Calculated properties

Compound  Space group  System  Theory  Total EPC strength
monoclinic N4YZr4  C2/m  spin-orbit: if heavy  linear response in r2SCAN  0.71
tetragonal Cd2HgZr  P4/mmm  -  linear response in r2SCAN  0.45